DFT results

| Crystal | Space group | Case | Method | Remark | Result |
|---|---|---|---|---|---|
| Ca4GeN4 | P21/c, #14 | point defect Ge_N, Wyckoff position 4e at (0.4, 0.52, 0.61) | DD-RSH-CAM | further charges may be stable | (0/1−) defect level above the top of the valence band 2.16 eV; (0/1−) defect level below the bottom of the conduction band 0.74 eV |
| La3CoC4 | C2/m, #12 | - | r2SCAN | - | heat of formation -0.31 eV per atom |
| Mg2Mn3O8 | R-3m, #166 | - | HSE06 | - | clamped-ion dielectric permittivity ε(∞) 5.10; RI 2.26; optical anisotropy Δn 0.496; sub-bandgap reflectance 0.149; high-frequency polarizability α∞ 18.2 Å³ per formula unit |
| MgV2Cl6 | C2/m, #12 | - | HSE06 | - | calculated band-gap energy 4.36 eV |
| TlZnI3 | P1, #1 | - | r2SCAN+rVV10 | - | hull distance 27 meV/atom; atomisation energy per atom 2.35 eV per atom; D_calc 5.49 g/cc; ΔEf with SOC -0.627 eV per atom |
| Hf3C2N | P-3m1, #164 | - | PBEsol + spin-orbit coupling | - | bulk resistivity at room temperature 10.0 μΩ-cm |
| SrNiTeO6 | P312, #149 | - | r2SCAN+U | - | mean force-constant self-term for Sr 102 N/m; mean force-constant self-term for Ni 572 N/m; mean force-constant self-term for Te 719 N/m; mean force-constant self-term for O 246 N/m |
| Ti4Nb4Al | Fmmm | - | r2SCAN | - | heat of formation -0.05 eV per atom |
| LuMoO4 | P-1 | - | r2SCAN | - | D_calc 7.13 g/cc; signed distance to the hull of all other phases (positive above) 66 meV/atom; atomisation energy per atom 6.39 eV per atom |
| Heusler CeAg2In | - | - | r2SCAN | - | unscreened Drude plasma frequency ħω_p 3.67 eV; lowest plasmon energy 11.50 eV; −ε′/ε″ (633 nm) 0.46; αs (opaque sample) 44 %; light transmittance τv of a 10 nm layer 38 %; absorptive part ε2 of the interband dielectric function averaged from 800 to 2500 nm 34 |
| Ba4Te2SeS | P2/m | electrons | r2SCAN + spin-orbit coupling | - | Seebeck coefficient S at T = 900 K and doping concentration 1e+18 cm⁻³ -641 μV K⁻¹; Seebeck coefficient S at T = 900 K and doping concentration 1e+19 cm⁻³ -443 μV K⁻¹; Seebeck coefficient S at T = 900 K and doping concentration 1e+20 cm⁻³ -250 μV K⁻¹; Seebeck coefficient S at T = 900 K and doping concentration 1e+21 cm⁻³ -91 μV K⁻¹ |
| P6/mmm TaB2(0001) on Cm AlGa3N4(010) [wurtzite (11-20)] | - | - | r2SCAN+rVV10 | - | shortest film–substrate distance 2.11 Å; interface dipole potential step ΔV 1.08 eV |
| anti-La2O3-type Mg3N2 | - | - | r2SCAN | - | volume 11.4 Å³/atom |
| beryllium sulfide (110) [F-43m]/red lead (100) [Pbam] | - | - | r2SCAN+rVV10 | - | work of interfacial separation 0.71 J m-2; shortest film–substrate distance 1.61 Å; interface dipole potential step ΔV 0.96 eV |
| ordered NaGaSe1.5Te0.5 | C2, #5 | - | PBEsol | without LO-TO splitting | ω_max(Γ) 249 cm-1 |
| V5CoIr4 | P4/mmm | - | r2SCAN + spin-orbit coupling | - | spin-only saturation magnetization μ₀M_s 0.18 T |
| CrVI4 | P-1, #2 | - | r2SCAN+U+rVV10 | - | mean Bader atomic volume of chromium 13.7 Å3; mean Bader atomic volume of vanadium 13.3 Å3; mean Bader atomic volume of iodine 42.7 Å3 |
| Pt2O2F3 | C2/c, #15 | - | r2SCAN | - | elastic stiffness constant C11 207 GPa; elastic stiffness constant C12 109 GPa; elastic stiffness constant C13 101 GPa; elastic stiffness constant C22 139 GPa; elastic stiffness constant C23 96.4 GPa; elastic stiffness constant C33 154 GPa |
| RhCu2 | I4/mmm | - | vdW-DF2 | - | volume 14.0 Å³/atom |
| F-43m SiGe(110) on Cmcm Sr3Sn2O7(100) | - | - | r2SCAN+rVV10 with HSE06 band edges | - | band offset VBM(SiGe) − VBM(Sr3Sn2O7) 3.13 eV; band offset CBM(SiGe) − CBM(Sr3Sn2O7) 0.01 eV |
| LaY2Cu3 | P4/mmm | - | r2SCAN | - | R(450 nm) 47 %; R(550 nm) 41 %; R(633 nm) 50 %; R(650 nm) 52 % |
| Y5Ir4Au | P4/mmm | - | r2SCAN | - | partial DOS of Y 4d states at EF per eV and Y atom 0.25; partial DOS of Ir 5d states at EF per eV and Ir atom 0.18; partial DOS of Au 5d states at EF per eV and Au atom 0.075 |
| Sc4Bi2N | I4/mmm, #139 | - | r2SCAN | - | unscreened Drude plasma frequency ħω_p 2.78 eV; minimum unscreened plasma energy over polarizations 2.12 eV; lowest plasmon energy 14.84 eV; αs (opaque sample) 55 %; light transmittance τv of a 10 nm layer 48 %; hyperbolic bandwidth 0.00 eV |
| CH6N2 | P21/c, #14 | - | r2SCAN+rVV10 | - | constant-volume specific heat (Cv, 298 K) 1.63 J/(g K) |